Computed values

crystal, symmetry, method, result
MgHf12In3, P4/mmm, DFT-r2SCAN, average atomic basin volume of magnesium from Bader analysis 6.1 Å³; average atomic basin volume of hafnium from Bader analysis 21.6 Å³; average atomic basin volume of indium from Bader analysis 26.2 Å³
Lu(HSeO3)(SeO3)·2H2O, "P2_12_12_1, No. 19", r²SCAN+rVV10, average atomic basin volume of lutetium from Bader analysis 11.3 Å³; average atomic basin volume of hydrogen from Bader analysis 1.7 Å³; average atomic basin volume of selenium from Bader analysis 15.9 Å³; average atomic basin volume of oxygen from Bader analysis 15.3 Å³
Ca3Rh4Ge4, Immm, DFT-r2SCAN, average atomic basin volume of calcium from Bader analysis 13.6 Å³; average atomic basin volume of rhodium from Bader analysis 23.0 Å³; average atomic basin volume of germanium from Bader analysis 20.4 Å³
AgZn3, "Cmcm, No. 63", DFT-r2SCAN, average atomic basin volume of silver from Bader analysis 17.5 Å³; average atomic basin volume of zinc from Bader analysis 14.0 Å³